DFT results

Within DFT-PBEsol, CaYAu2Ga4 in Amm2 is found to have a lowest optical phonon at the zone centre (negative if imaginary) of 70.90 cm⁻¹, an electron-phonon coupling constant λ of 0.237 and an electrons' mean free path at 300 K of 12.24 nm.